DFT results

VSrRbCl6 [P312] / r2SCAN+U+rVV10 / effective DOS Nv (T = 300 K) 5.6e+20 cm^-3 / ΔE to next VB (same spin) 0.00 eV / absolute VBM↑–VBM↓ separation 1.01 eV
Y2CaSe4 [Pnma] / r2SCAN+rVV10 / average volume per atom 26.6 Å³/atom
Li2B6O9F2(010) surface [Cc] / r²SCAN / surface energy γ 1.22 J/m^2
Ni3Ba2As4 [Fmmm] / r²SCAN / E_f -0.71 eV/atom